Simulation summary

When F6 Ir1 Ni1 (space group P-31c) is calculated with r2SCAN+U, the bulk modulus is 62 GPa.